Calculated properties

1. Ge<sub>3</sub>TeSe<sub>2</sub> (10-10) surface [P3m1, no. 156], terminated by a half layer of GeSe, with GeSe beneath, from the bulk band edges: r²SCAN+rVV10 surface electron affinity 4.19 eV
2. Ag<sub>2</sub>CdZn<sub>3</sub>Ga<sub>2</sub>S<sub>8</sub> (010) surface [P1, no. 1], CdZnS<sub>2</sub>-terminated, with GaS beneath, from the bulk band edges: hybrid DFT (HSE06) surface electron affinity 3.98 eV
3. Mg<sub>2</sub>C<sub>3</sub> (001) surface [C2/m, no. 12], Mg-terminated, with C beneath, from the bulk band edges: hybrid DFT (HSE06) surface electron affinity 0.96 eV
4. BiOSe (103) surface [I4/mmm, no. 139], terminated by a half layer of Bi, with OSe beneath, from the bulk band edges: DFT (r2SCAN) surface electron affinity 4.50 eV
5. columbite-type NiNb<sub>2</sub>O<sub>6</sub> (110) surface, O-terminated, with O and NiNb beneath, from the bulk band edges: hybrid DFT (HSE06) surface electron affinity 3.41 eV
6. CdZn<sub>3</sub>O<sub>4</sub> (010) surface [Pmn2<sub>1</sub>, no. 31], CdZnO-terminated, with O beneath, from the bulk band edges: DFT (r2SCAN) surface electron affinity 4.97 eV
7. GaI<sub>2</sub> (100) surface [C2, no. 5], 12.4 Å film: DFT (PBEsol) surface electron affinity 3.97 eV
8. Sr<sub>4</sub>RhO<sub>6</sub> (10-11) surface [R-3c, no. 167], O-terminated, with 2 Sr beneath, from the bulk band edges: hybrid DFT (HSE06) surface electron affinity 1.89 eV
9. CdAlSbSe (11-20) surface [R3m, no. 160], 15.2 Å film: HSE12s surface electron affinity 3.83 eV
10. rhombohedral La<sub>2</sub>NiMnO<sub>6</sub> (10-11) surface [R-3, no. 148], terminated by a half layer of Ni, with O beneath, from the bulk band edges: r²SCAN+U surface electron affinity 2.52 eV
11. ScAgP2Se6 [P-31c], sheet, 1 layer: r²SCAN+D3(BJ)-ATM surface electron affinity 4.00 eV
12. BaCu<sub>2</sub>GeS<sub>4</sub> (10-12) surface [P3<sub>1</sub>21, no. 152], CuS<sub>2</sub>-terminated, with Ge beneath, from the bulk band edges: DFT (r2SCAN) surface electron affinity 3.42 eV